[HSE06+BSE] xenon difluoride (XeF2) in I4/mmm, tetragonal: binding energy Eb of the lowest-energy direct exciton = 3.588 eV, first bright exciton energy EX = 2.715 eV